Calculated properties

compound	space group	case	functional	remark	result
Ho₂Pt₆B	R3̄m, no. 166	-	r2SCAN	-	bulk resistivity at room temperature 32.8 μΩ cm
RbNi₂P₄	I4/mmm, no. 139	-	PBEsol	-	formation energy -0.44 eV/atom
V₁₂RhGa₃	Pmmm, no. 47	-	r2SCAN	-	3d-projected electron count per V site in the occupied bands 4.0; EF-referenced center of mass of the occupied V 3d partial DOS -1.57 eV; 4d-projected electron count per Rh site in the occupied bands 8.2; EF-referenced center of mass of the occupied Rh 4d partial DOS -3.77 eV; 4s-projected electron count per Ga site in the occupied bands 1.2; EF-referenced center of mass of the occupied Ga 4s partial DOS -7.34 eV
YWPd₆	P4/mmm, no. 123	-	r2SCAN	-	formation energy -0.38 eV/atom
CsEuSiS4	P212121	-	r2SCAN+rVV10	-	hole effective mass along the b axis 0.55 m_0; hole effective mass along the a axis 25 m_0
MgVCrCuZnSn	C2/m	-	r2SCAN	-	volume per atom 16.1 Å^3/atom
Mn₅Al₂	C2/m, no. 12	pressure: 6 GPa	PBEsol	without LO-TO splitting	highest Γ-point phonon frequency 437 cm⁻¹
CrIrNi	-	(010) film, approximately 8 Å thick, indexed in the ordered unit cell, with V on the outermost Cr sites	HSE06	-	theoretical VBM–CBM gap 0.00 eV
aluminum nitride (AlN)	R3m, no. 160	holes	r2SCAN + SOC	-	highest power factor normalised by the relaxation time at 600 K 37 ×10¹⁰ W/(m K² s)
Al₂PSb	R3m, no. 160	pressure: 1 GPa	r2SCAN	-	frequency of the lowest Γ-point optical mode (negative values denote imaginary frequencies) 78.55 cm⁻¹; isotropic average of the lattice thermal conductivity tensor at 300 K 40.45 W/mK; phonon thermal conductivity κph in the plane normal to c at 300 K 44.67 W/mK; c-axis κ_lat at 300 K 31.99 W/mK; average lattice thermal conductivity of the isotopically pure crystal at 300 K 41.52 W/mK
Ca₄AcO(BO₃)₃	Cm, no. 8	-	r2SCAN	-	effective electron mass at 4° to the c direction 0.45 m_0; electron m* (∥ b) 0.56 m_0; electron effective mass at 4° from the normal to the bc plane 0.89 m_0
MgHf₂Ti	P4/mmm, no. 123	-	WC	-	volume per atom 20.5 Å^3/atom
alpha-zirconium diiodide	-	electrons	r2SCAN + SOC	The undoped crystal's own electrons and holes change the coefficient by 10 μV/K or more up to 10¹⁸ per cm³ at 300 K, up to 10²⁰ at 600 K and up to 10²⁰ at 900 K, and the second set's often at heavier doping and lower temperature too. Those values hang on the gap, and on giving electrons and holes the same relaxation time. r2SCAN usually makes a gap too narrow	highest power factor normalised by the relaxation time at 300 K 19 ×10¹⁰ W/(m K² s); highest power factor normalised by the relaxation time at 600 K 36 ×10¹⁰ W/(m K² s); highest power factor normalised by the relaxation time at 900 K 42 ×10¹⁰ W/(m K² s)
HgCd₂SeS₂	Cmc2₁, no. 36	-	r2SCAN+rVV10	-	modulus of rigidity (G) 14.5 GPa; Young modulus 40.2 GPa; Poisson coefficient 0.39; density ρ 5.98 g/cm3; bulk modulus B 59.3 GPa; universal anisotropy index (5G_V/GR + KV/KR − 6) 0.28
GdLuHg₂	P4/mmm, no. 123	-	r2SCAN	-	5d-projected electron count per Gd site in the occupied bands 2.5; EF-referenced center of mass of the occupied Gd 5d partial DOS -1.77 eV; 4f-projected electron count per Gd site in the occupied bands 7.0; EF-referenced center of mass of the occupied Gd 4f partial DOS -5.75 eV; 5d-projected electron count per Lu site in the occupied bands 2.5; EF-referenced center of mass of the occupied Lu 5d partial DOS -2.50 eV
Cs₂SiSb₂	Ibam, no. 72	-	r2SCAN	-	formation energy -0.46 eV/atom